When Ga2ScN3 (P3m1, #156) is calculated with DFT-PBEsol, the unit-cell volume is 73.91 Å³ and the number of formula units Z is 1. When Nb2C3 (Cmcm, #63) is calculated with PET-MAD-S 1.6 (machine-learned potential), the unit-cell volume (Z = 4) is 202.3 Å³ and the volume per atom is 10.11 Å³. We ran DFT-r2SCAN on Pt2CuZn (P4/mmm, #123) and found that its unit-cell volume (4 atoms) is 55.20 Å³ and its volume per atom is 13.80 Å³. We ran r2SCANh on RaBiO2I (Cmcm, #63) and found that its unit-cell volume is 537.6 Å³, its number of atoms in the cell is 20 and its volume per atom is 26.88 Å³. We ran WC on aluminium telluride (I41md, #109) and found that its unit-cell volume is 692.0 Å³ and its number of atoms in the cell is 20. We ran PET-MAD-S 1.6 (machine-learned potential) on GaAlN2 (R3m, #160) and found that its unit-cell volume (hexagonal axes) is 130.9 Å³ and its number of atoms in the cell is 12. We ran DFT-r2SCAN on Ba3Ge2C6H3 (R3m, #160) and found that its unit-cell volume (hexagonal axes) is 684.6 Å³, its number of formula units Z is 3 and its volume per atom is 16.30 Å³. When BiRhS (P21/c) is calculated with DFT-r2SCAN, the unit-cell volume (12 atoms) is 252.5 Å³ and the volume per atom is 21.04 Å³. We ran MS-PBEl on Ga2AlAsSb2 (P3m1, #156) and found that its unit-cell volume is 164.9 Å³ and its number of atoms in the cell is 6. When In7As3Sb4 (R3m) is calculated with DFT (LDA), the unit-cell volume (hexagonal axes) is 1314 Å³ and the number of atoms in the cell is 42. When Sn3Si2Ge (Cm, #8) is calculated with MACE-MPA-0 (machine-learned potential), the unit-cell volume is 332.0 Å³ and the number of atoms in the cell is 12. We ran DFT-r2SCAN on LiGeBO4 (I-4, #82) and found that its unit-cell volume is 139.7 Å³ and its number of formula units Z is 2.